Simulation summary

Crystal & Symmetry & Case & Method & Result \\
\hline
PN2H (phospham) & No. 19 & mobile holes (h⁺) & HSE06 + spin-orbit coupling & absolute Seebeck coefficient S(T = 600 K) at doping level N = 1e+18 cm⁻³ 631 μV K⁻¹; absolute Seebeck coefficient S(T = 600 K) at doping level N = 1e+19 cm⁻³ 433 μV K⁻¹; absolute Seebeck coefficient S(T = 600 K) at doping level N = 1e+20 cm⁻³ 241 μV K⁻¹; absolute Seebeck coefficient S(T = 600 K) at doping level N = 1e+21 cm⁻³ 89 μV K⁻¹ \\
CaHf(BO3)2 & No. 148 & conduction-band electrons & HSE06 + spin-orbit coupling & absolute Seebeck coefficient S(T = 600 K) at doping level N = 1e+18 cm⁻³ -736 μV K⁻¹; absolute Seebeck coefficient S(T = 600 K) at doping level N = 1e+19 cm⁻³ -538 μV K⁻¹; absolute Seebeck coefficient S(T = 600 K) at doping level N = 1e+20 cm⁻³ -341 μV K⁻¹; absolute Seebeck coefficient S(T = 600 K) at doping level N = 1e+21 cm⁻³ -154 μV K⁻¹ \\
vacancy-ordered double perovskite cesium hexaiodotellurate & - & mobile holes (h⁺) & HSE06 + spin-orbit coupling & absolute Seebeck coefficient S(T = 600 K) at doping level N = 1e+18 cm⁻³ 718 μV K⁻¹; absolute Seebeck coefficient S(T = 600 K) at doping level N = 1e+19 cm⁻³ 520 μV K⁻¹; absolute Seebeck coefficient S(T = 600 K) at doping level N = 1e+20 cm⁻³ 321 μV K⁻¹; absolute Seebeck coefficient S(T = 600 K) at doping level N = 1e+21 cm⁻³ 123 μV K⁻¹ \\
beta-yttrium sulfide fluoride & - & conduction-band electrons & HSE06 + spin-orbit coupling & absolute Seebeck coefficient S(T = 600 K) at doping level N = 1e+18 cm⁻³ -650 μV K⁻¹; absolute Seebeck coefficient S(T = 600 K) at doping level N = 1e+19 cm⁻³ -452 μV K⁻¹; absolute Seebeck coefficient S(T = 600 K) at doping level N = 1e+20 cm⁻³ -258 μV K⁻¹; absolute Seebeck coefficient S(T = 600 K) at doping level N = 1e+21 cm⁻³ -100 μV K⁻¹ \\
Bi3In5S12 & No. 12 & mobile holes (h⁺) & r²SCAN + spin-orbit coupling & absolute Seebeck coefficient S(T = 600 K) at doping level N = 1e+18 cm⁻³ 687 μV K⁻¹; absolute Seebeck coefficient S(T = 600 K) at doping level N = 1e+19 cm⁻³ 489 μV K⁻¹; absolute Seebeck coefficient S(T = 600 K) at doping level N = 1e+20 cm⁻³ 291 μV K⁻¹; absolute Seebeck coefficient S(T = 600 K) at doping level N = 1e+21 cm⁻³ 102 μV K⁻¹ \\
ErOF (erbium oxyfluoride) & No. 166 & mobile holes (h⁺) & HSE06 & absolute Seebeck coefficient S(T = 600 K) at doping level N = 1e+18 cm⁻³ 781 μV K⁻¹; absolute Seebeck coefficient S(T = 600 K) at doping level N = 1e+19 cm⁻³ 583 μV K⁻¹; absolute Seebeck coefficient S(T = 600 K) at doping level N = 1e+20 cm⁻³ 384 μV K⁻¹; absolute Seebeck coefficient S(T = 600 K) at doping level N = 1e+21 cm⁻³ 187 μV K⁻¹ \\
ZnSe (zinc(II) selenide) & No. 160 & mobile holes (h⁺) & r²SCAN + spin-orbit coupling & absolute Seebeck coefficient S(T = 600 K) at doping level N = 1e+18 cm⁻³ 599 μV K⁻¹; absolute Seebeck coefficient S(T = 600 K) at doping level N = 1e+19 cm⁻³ 402 μV K⁻¹; absolute Seebeck coefficient S(T = 600 K) at doping level N = 1e+20 cm⁻³ 214 μV K⁻¹; absolute Seebeck coefficient S(T = 600 K) at doping level N = 1e+21 cm⁻³ 76 μV K⁻¹ \\
γ0-lithium magnesium orthosilicate & - & conduction-band electrons & HSE06 + spin-orbit coupling & absolute Seebeck coefficient S(T = 600 K) at doping level N = 1e+18 cm⁻³ -496 μV K⁻¹; absolute Seebeck coefficient S(T = 600 K) at doping level N = 1e+19 cm⁻³ -301 μV K⁻¹; absolute Seebeck coefficient S(T = 600 K) at doping level N = 1e+20 cm⁻³ -126 μV K⁻¹ \\
Bi3InO7 & No. 20 & mobile holes (h⁺) & HSE06 + spin-orbit coupling & absolute Seebeck coefficient S(T = 600 K) at doping level N = 1e+18 cm⁻³ -93 μV K⁻¹; absolute Seebeck coefficient S(T = 600 K) at doping level N = 1e+19 cm⁻³ 22 μV K⁻¹; absolute Seebeck coefficient S(T = 600 K) at doping level N = 1e+20 cm⁻³ 348 μV K⁻¹; absolute Seebeck coefficient S(T = 600 K) at doping level N = 1e+21 cm⁻³ 192 μV K⁻¹ \\